Computed values

formula  symmetry  system  functional  remark  result
Cu3Ga3Te4Se2  C2  Co dopant on a Cu site (CoCu), Wyck. 4c, x/a = 0.13, y/b = 0.51, z/c = 0.38  r2SCAN+rVV10 with HSE06 band edges  further charges may be stable  number of unpaired electrons (q = +1) 3; number of unpaired electrons (q = 0) 2
BaSr2GaO4F  I4/mcm  La on Sr's site  r2SCAN with HSE06 band edges  -  number of unpaired electrons (q = +1) 0.00; number of unpaired electrons (q = 0) 1; number of unpaired electrons (q = -1) 0.00
Ba5Si2N6  P2_12_12_1  Si vacancy (VSi), 4a (0.19, 0.38, 0.15)  r2SCAN with HSE06 band edges  -  number of unpaired electrons (q = +4) 0.00; number of unpaired electrons (q = +2) 0.00; number of unpaired electrons (q = +1) 1
Hf2TiS6  C2/m  vanadium dopant on a Hf site  r2SCAN+rVV10 with HSE06 band edges  -  number of unpaired electrons (q = +1) 0.00; number of unpaired electrons (q = 0) 1; number of unpaired electrons (q = -1) 2
InGaN2  Pmc2_1  Fe dopant on a Ga site (FeGa)  r2SCAN with HSE06 band edges  -  number of unpaired electrons (q = +2) 3; number of unpaired electrons (q = +1) 4; number of unpaired electrons (q = 0) 5
SrAl2Sb2O7  R32  F dopant on an O site (FO), on the 3b lattice site at 0, 0, 0.5  r2SCAN with HSE06 band edges  further charges may be stable  number of unpaired electrons (q = +1) 0.00; number of unpaired electrons (q = 0) 1
Ga7Se10  R32  N dopant on a Se site (NSe), site (0.06, 0.86, 0.13), multiplicity 18, Wyckoff letter f  r2SCAN+rVV10 with HSE06 band edges  -  number of unpaired electrons (q = +1) 0.00; number of unpaired electrons (q = 0) 1; number of unpaired electrons (q = -1) 0.00
AGGS  I-4  Si dopant on a Ga site (SiGa)  r2SCAN with HSE06 band edges  -  number of unpaired electrons (q = +1) 0.00; number of unpaired electrons (q = 0) 1; number of unpaired electrons (q = -1) 0.00